Calculations on CuPt-type InGaP₂ with PET-MAD-S 1.6 (machine-learned potential) yield a unit cell volume (hexagonal axes) of 275.4 Å³ and a number of formula units Z of 3.
With rev-vdW-DF2, we obtain for PbSnSe2 in P4mm a unit cell volume (4 atoms) of 111.9 Å³.
With PET-OMat-S (machine-learned potential), we obtain for tetragonal HfSnO₄ in #88 a unit cell volume of 278.2 Å³ and a number of formula units Z of 4.
With r²SCAN, we obtain for trigonal Sc₂MnIr₃ in #164 a unit cell volume of 94.86 Å³ and a number of atoms in the cell of 6.
With r²SCAN+rVV10, we obtain for monoclinic Cs₃Ho₂ScTe₆ in #12 a unit cell volume (24 atoms) of 897.4 Å³.
With PET-OMat-S (machine-learned potential), we obtain for CoAs2 in P21/c a unit cell volume (Z = 4) of 188.0 Å³ and a volume per atom of 15.67 Å³.
With r²SCAN, we obtain for orthorhombic In₃Ag₅ in #38 a unit cell volume of 307.9 Å³ and a number of atoms in the cell of 16.
Calculations on rhombohedral yttrium orthoscandate in #155 with PET-OMat-S (machine-learned potential) yield a unit cell volume (hexagonal axes) of 399.6 Å³ and a number of formula units Z of 6.
With PBEsol, we obtain for hexagonal LuGaO₃ in #185 a unit cell volume of 352.9 Å³ and a number of formula units Z of 6.
With r²SCAN, we obtain for monoclinic Rb₂Cd₂TeO₆ in #12 a unit cell volume (22 atoms) of 367.8 Å³.
Calculations on trigonal ordered Ga₀.₅Al₀.₅P₀.₇₅As₀.₂₅ in #156 with PBEsol yield a unit cell volume (8 atoms) of 167.1 Å³.
Calculations on chalcopyrite silver indium ditelluride with r²SCAN yield a unit cell volume of 544.9 Å³ and a number of atoms in the cell of 16.
Calculations on tetragonal Hf₂ZrSiSe₈ in #111 with LDA yield a unit cell volume (Z = 1) of 259.9 Å³.
Calculations on monoclinic lithium chromite in #12 with r²SCAN+U yield a unit cell volume (16 atoms) of 136.0 Å³ and a volume per atom of 8.500 Å³.
With PET-OMat-S (machine-learned potential), we obtain for monoclinic Zn₂HfSnN₄ in #7 a unit cell volume (16 atoms) of 221.2 Å³.
Calculations on Ni2B in Fddd with r²SCAN yield a unit cell volume (48 atoms) of 409.9 Å³.
Calculations on Ag2In2GeO6 in C2/m with r²SCAN yield a unit cell volume (22 atoms) of 320.2 Å³.
With HSE06, we obtain for tetragonal Rh₄Cu₂In₂BC in #139 a unit cell volume of 266.5 Å³ and a number of formula units Z of 2.
Calculations on In2HfSe3 in P21/m with rVV10 yield a unit cell volume (12 atoms) of 340.3 Å³ and a volume per atom of 28.36 Å³.
With r²SCAN, we obtain for antiperovskite manganese copper nitride a unit cell volume (Z = 1) of 60.95 Å³.
Calculations on GdYAl2O6 in Pmn21 with r²SCAN yield a unit cell volume (Z = 2) of 205.6 Å³.
Calculations on Ba2GaPuS5 in Cmc21 with r²SCAN+rVV10 yield a unit cell volume of 952.6 Å³, a number of formula units Z of 4 and a volume per atom of 26.46 Å³.
Calculations on orthorhombic Na₂PtAs in #63 with r²SCAN yield a unit cell volume of 336.8 Å³, a number of formula units Z of 4 and a volume per atom of 21.05 Å³.
With PBE, we obtain for orthorhombic YSc₃Al₂N₆ in #25 a unit cell volume (12 atoms) of 134.3 Å³.